DFT results

La₂CuAsS₅ [Cmc2₁] by r²SCAN => unit cell volume (36 atoms) 799.2 Å³
CaPb2SnTe2S2 [P2/m] by MACE-MPA-0 (machine-learned potential) => unit cell volume (Z = 1) 244.0 Å³
HfTi₂W [Fm3̄m] by r²SCAN => unit cell volume 281.8 Å³, number of formula units Z 4
YCo₄B₄ [P4₂/nmc] by r²SCAN => unit cell volume (18 atoms) 172.8 Å³, volume per atom 9.600 Å³
W₂SSe₃ [P1̄] by r2SCAN+rVV10 => unit cell volume 252.8 Å³, number of atoms in the cell 12
Sc₃Mn₂Pd [P4/mmm] by HSE => unit cell volume 118.4 Å³, number of atoms in the cell 6
TaPd₇ [Fm3̄m] by GGA-PBEsol => unit cell volume 471.8 Å³, number of atoms in the cell 32, volume per atom 14.74 Å³
AgGaP2Se5S [P1] by BEEF-vdW => unit cell volume (Z = 1) 258.4 Å³, volume per atom 25.84 Å³
ZnTe [Cmcm] by GGA-PBEsol => unit cell volume 183.1 Å³, number of formula units Z 4
CsAsS2 [C2/m] by r2SCAN+rVV10 => unit cell volume 567.5 Å³, number of atoms in the cell 16, volume per atom 35.47 Å³
Sc₄InSeS₂ [P2/m] by PET-OMAD-S (machine-learned potential) => unit cell volume (8 atoms) 154.5 Å³
ZrZnAl2 [P4/mmm] by OFR2 => unit cell volume 65.84 Å³, number of atoms in the cell 4
In₃P₂Sb [Cmc2₁] by GGA-PBEsol => unit cell volume 676.6 Å³, number of formula units Z 4
Mg2SnMoSe6 [P21/m] by r2SCAN+rVV10 => unit cell volume (Z = 4) 904.8 Å³
Pt₂ZnGe₂ [P3̄m1] by PET-OMAD-S (machine-learned potential) => unit cell volume (5 atoms) 82.99 Å³
Cs₃TaS₄ [I4̄3m] by PET-OMat-S (machine-learned potential) => unit cell volume 626.4 Å³, number of formula units Z 2